Ba2InSe4 [P21/m]
functional: r²SCAN+rVV10
energy above hull (E_hull): 45 meV atom⁻¹
energy of cohesion: 4.18 eV per atom
total DOS at the Fermi energy: 0.07 per eV per atom
Sommerfeld constant without mass enhancement: 1.19 mJ/(mol K²)
density ρ: 5.38 g/cc

Hf6FeSb2 [P-62m]
functional: DFT-r2SCAN
energy above hull (E_hull): 0.0 meV atom⁻¹
energy of cohesion: 5.77 eV per atom
total DOS at the Fermi energy: 0.54 per eV per atom
Sommerfeld constant without mass enhancement: 11.52 mJ/(mol K²)
density ρ: 12.29 g/cc
heat of formation with spin-orbit effects included: -0.445 eV per atom

TiVFeCo [F-43m], (110) surface, 4.1 Å film
functional: PBEsol+DMFT
Sommerfeld coefficient: 18.000 mJ/(mol K²)

V3Al [P63/mmc]
functional: PBEsol+DMFT
Sommerfeld coefficient: 18.376 mJ/(mol K²)

Nb3VMn8 [P1]
functional: DFT-r2SCAN
energy of cohesion: 4.15 eV per atom
total DOS at the Fermi energy: 0.81 per eV per atom
Sommerfeld constant without mass enhancement: 22.8 mJ/(mol K²)
density ρ: 7.35 g/cc

Co2TaSi2 [I4/mmm]
functional: PBEsol+DMFT
Sommerfeld coefficient: 5.940 mJ/(mol K²)

Ta5Ge3 [I4/mcm]
functional: DFT-r2SCAN
energy above hull (E_hull): 0.0 meV atom⁻¹
energy of cohesion: 6.85 eV per atom
total DOS at the Fermi energy: 0.38 per eV per atom
Sommerfeld constant without mass enhancement: 7.12 mJ/(mol K²)
density ρ: 14.12 g/cc
heat of formation with spin-orbit effects included: -0.428 eV per atom

Pd3AgAu12 [P4/mmm]
functional: DFT-r2SCAN
energy above hull (E_hull): 3 meV atom⁻¹
energy of cohesion: 3.60 eV per atom
total DOS at the Fermi energy: 0.35 per eV per atom
Sommerfeld constant without mass enhancement: 13.3 mJ/(mol K²)
density ρ: 17.06 g/cc
heat of formation with spin-orbit effects included: -0.086 eV per atom

CuAgZn [C2/m]
functional: DFT-r2SCAN
energy above hull (E_hull): 73 meV atom⁻¹
energy of cohesion: 2.75 eV per atom
total DOS at the Fermi energy: 0.27 per eV per atom
Sommerfeld constant without mass enhancement: 1.89 mJ/(mol K²)
density ρ: 9.24 g/cc

CaSnO3 [Cmcm]
functional: PET-OMAD-S (machine-learned potential)
mean linear expansion coefficient α at room temperature: 9.434 ppm/K
Grüneisen parameter at room temperature: 1.434
Cp (300 K): 100.70 J/(mol K)
S(298.15 K): 97.75 J/(mol K)
experiment: CaSnO3 (Pnma): standard entropy = 83.7 J/(mol K) (298 K)

Ba8RhAgAu2 [P2/m]
functional: DFT-r2SCAN
energy above hull (E_hull): 12 meV atom⁻¹
energy of cohesion: 3.01 eV per atom
total DOS at the Fermi energy: 0.63 per eV per atom
Sommerfeld constant without mass enhancement: 17.8 mJ/(mol K²)
density ρ: 4.95 g/cc
heat of formation with spin-orbit effects included: -0.388 eV per atom

Ru3Rh [P63/mmc]
functional: DFT-r2SCAN
energy above hull (E_hull): 12 meV atom⁻¹
energy of cohesion: 6.08 eV per atom
total DOS at the Fermi energy: 0.85 per eV per atom
Sommerfeld constant without mass enhancement: 8.04 mJ/(mol K²)
density ρ: 12.46 g/cc

Sr4Ca4Mg [I4/mmm]
functional: DFT-r2SCAN
energy above hull (E_hull): 59 meV atom⁻¹
energy of cohesion: 1.88 eV per atom
total DOS at the Fermi energy: 1.27 per eV per atom
Sommerfeld constant without mass enhancement: 27.00 mJ/(mol K²)
density ρ: 2.16 g/cc

Zr3PdZn3 [Imm2]
functional: DFT-r2SCAN
energy above hull (E_hull): 79 meV atom⁻¹
energy of cohesion: 4.02 eV per atom
total DOS at the Fermi energy: 0.73 per eV per atom
Sommerfeld constant without mass enhancement: 12.11 mJ/(mol K²)
density ρ: 7.53 g/cc

Pd3Au2Bi [Cmmm]
functional: DFT-r2SCAN
energy above hull (E_hull): 34 meV atom⁻¹
energy of cohesion: 3.72 eV per atom
total DOS at the Fermi energy: 0.40 per eV per atom
Sommerfeld constant without mass enhancement: 5.70 mJ/(mol K²)
density ρ: 14.58 g/cc
heat of formation with spin-orbit effects included: -0.116 eV per atom

Ta6PdPt [Pm-3]
functional: PBEsol+DMFT
Sommerfeld coefficient: 16.512 mJ/(mol K²)

SrSn4(PO4)6 [R-3]
functional: DFT-r2SCAN
vibrational entropy at 50 K: 49 J/(mol K)
vibrational entropy at 100 K: 158 J/(mol K)
vibrational entropy at 200 K: 388 J/(mol K)
vibrational entropy at 298 K: 592 J/(mol K)
vibrational entropy at 600 K: 1054 J/(mol K)
vibrational entropy at 1000 K: 1460 J/(mol K)

ferroelectric RDP (RbH2PO4)
functional: DFT-r2SCAN
C_V at 50 K: 33.6 J/(mol K)
C_V at 100 K: 58.4 J/(mol K)
C_V at 200 K: 88.0 J/(mol K)
C_V at 298 K: 109.6 J/(mol K)
C_V at 600 K: 152.0 J/(mol K)
C_V at 1000 K: 175.2 J/(mol K)

Ba2ZnBi3 [Pmm2]
functional: r²SCAN+rVV10
energy above hull (E_hull): 109 meV atom⁻¹
energy of cohesion: 2.99 eV per atom
total DOS at the Fermi energy: 0.54 per eV per atom
Sommerfeld constant without mass enhancement: 7.62 mJ/(mol K²)
density ρ: 7.28 g/cc
heat of formation with spin-orbit effects included: -0.690 eV per atom

NiCu3 [Fm-3m]
functional: DFT-r2SCAN
energy above hull (E_hull): 60 meV atom⁻¹
energy of cohesion: 4.02 eV per atom
total DOS at the Fermi energy: 0.42 per eV per atom
Sommerfeld constant without mass enhancement: 3.92 mJ/(mol K²)
density ρ: 9.27 g/cc

Ag2Mn2GeS6 [C2/m]
functional: DFT-r2SCAN
vibrational entropy at 50 K: 55 J/(mol K)
vibrational entropy at 100 K: 133 J/(mol K)
vibrational entropy at 200 K: 267 J/(mol K)
vibrational entropy at 298 K: 364 J/(mol K)
vibrational entropy at 600 K: 547 J/(mol K)
vibrational entropy at 1000 K: 685 J/(mol K)

YFe6As4 [P-6m2]
functional: DFT-r2SCAN
energy above hull (E_hull): 128 meV atom⁻¹
energy of cohesion: 4.23 eV per atom
total DOS at the Fermi energy: 0.66 per eV per atom
Sommerfeld constant without mass enhancement: 17.1 mJ/(mol K²)
density ρ: 7.36 g/cc

NbSi2 [P21/m]
functional: PBEsol+DMFT
Sommerfeld coefficient: 3.165 mJ/(mol K²)
experiment: NbSi2 (P6222): Sommerfeld coefficient = 3.45 mJ/(mol K²) (low-temperature specific heat)

IrCo5Ni(100) surface [I4mm], t_film = 3.8 Å
functional: PBEsol+DMFT
Sommerfeld coefficient: 192.15 mJ/(mol K²)